Computed values

Compound	Symmetry	Theory	Phonon contribution to the entropy (T = 50 K) [J/(mol K)]	Phonon contribution to the entropy (T = 100 K) [J/(mol K)]	Phonon contribution to the entropy (T = 200 K) [J/(mol K)]	Phonon contribution to the entropy (T = 298 K) [J/(mol K)]	Phonon contribution to the entropy (T = 600 K) [J/(mol K)]	Phonon contribution to the entropy (T = 1000 K) [J/(mol K)]
Cd2 Se1 Te2 Zn1	Cmc21	r2SCAN+rVV10	51.6	116.4	206.4	263.4	366.0	442.2
magnesium heptaboride (MgB7)	Imma	r2SCAN	1.6	8.8	32.0	62.4	155.2	244.0
indium gallium zinc oxide (ZnInGaO4)	R3m	r2SCAN	8.4	32.2	87.5	136.5	242.2	327.6
PdSiSe3	C2/m	r2SCAN+rVV10	23.0	60.5	122.0	165.5	248.0	310.5